Simulation summary

TaFe2C (#139) / r2SCAN meta-GGA / M_tot 5.10 μB per formula unit
CaSnP2Se6 (#4) / r2SCAN meta-GGA / M_tot 0.00 μB per formula unit
Ca5SiSb2 (#62) / r²SCAN+rVV10 / M_tot 0.00 μB per formula unit
(NO)(PF6) (#4) / r²SCAN+rVV10 / M_tot 0.00 μB per formula unit
AgTlVO4 (#62) / PBE+U / M_tot 0.00 μB per formula unit
UCuP2 (#139) / r2SCAN meta-GGA / M_tot 2.29 μB per formula unit
Gd2SnO2Br4 (P-3m1) / r2SCAN meta-GGA / M_tot 0.00 μB per formula unit
Pr2Br5 (#11) / r²SCAN+rVV10 (remark: 4f moments left out; the magnetic order is undecided) / M_tot 0.00 μB per formula unit
NaSbBrF3 (#148) / r2SCAN meta-GGA / M_tot 0.00 μB per formula unit
ZrPt5Al (#12) / r2SCAN meta-GGA / M_tot 0.00 μB per formula unit
MgCePd (#189) / DFT (PBEsol) / M_tot 0.76 μB per formula unit
Li5GeN3 (#20) / r²SCAN+rVV10 / M_tot 0.00 μB per formula unit
K5CoO2Se (#123) / r²SCAN+rVV10 / M_tot 0.00 μB per formula unit
Hf4Zr3GeO16 (#115) / HSE06 hybrid DFT / M_tot 0.00 μB per formula unit
TiTaCrMn (F-43m) / r2SCAN meta-GGA / M_tot 1.70 μB per formula unit
MnCu6Zn (P-6m2) / r2SCAN meta-GGA / M_tot 0.00 μB per formula unit